Calculated properties

When Pb2SeTe (P3m1) is calculated with MACE-MPA-0 (machine-learned potential), the cell volume V (4 atoms) is 165.8 Å³.

When Zn2SiS4 (I-42m, No. 121) is calculated with r2SCAN+rVV10, the cell volume V is 284.2 Å³ and the number of formula units Z is 2.

When In2SbAs (P-4m2, No. 115) is calculated with PBEsol, the cell volume V is 125.6 Å³, the number of formula units Z is 1 and the volume per atom is 31.39 Å³.

We ran PBEsol on YAl2Ge2 (P-3m1, No. 164) and found that its cell volume V is 102.1 Å³, its number of formula units Z is 1 and its volume per atom is 20.41 Å³.

When leiteite ZnAs2O4 is calculated with r2SCAN+rVV10, the cell volume V (28 atoms) is 394.8 Å³.

When Zn3RuO4 (I4/mmm, No. 139) is calculated with r2SCAN, the cell volume V (Z = 2) is 158.7 Å³ and the volume per atom is 9.920 Å³.

When InBP2 (P-3m1, No. 164) is calculated with r2SCAN+rVV10, the cell volume V (Z = 2) is 135.3 Å³.

We ran PET-MAD-S 1.6+D3(BJ) (machine-learned potential) on BaSi7P10 (P1) and found that its cell volume V (Z = 1) is 365.0 Å³.

When Ti3Cu (Immm, No. 71) is calculated with PET-OMat-S (machine-learned potential), the cell volume V (8 atoms) is 126.3 Å³ and the volume per atom is 15.79 Å³.

We ran PBEsol on MgCdSe2 (Fdd2) and found that its cell volume V is 868.5 Å³ and its number of atoms in the cell is 32.

We ran MACE-MPA-0 (machine-learned potential) on NiCo2Si2 (Pmma) and found that its cell volume V (Z = 2) is 116.4 Å³.

We ran r2SCAN+U on FeTiF7 (Imma, No. 74) and found that its cell volume V (36 atoms) is 523.1 Å³.

We ran optB86b-vdW on Sn9Si (I-4, No. 82) and found that its cell volume V is 679.8 Å³ and its number of formula units Z is 2.

When Ti4N3 (C2/m, No. 12) is calculated with r2SCAN, the cell volume V (14 atoms) is 150.5 Å³.

We ran r2SCAN on CaVOS2 (C2/m, No. 12) and found that its cell volume V (Z = 4) is 324.0 Å³ and its volume per atom is 16.20 Å³.

When La3Ru2Pb3 (C2/m) is calculated with r2SCAN, the cell volume V is 431.9 Å³ and the number of formula units Z is 2.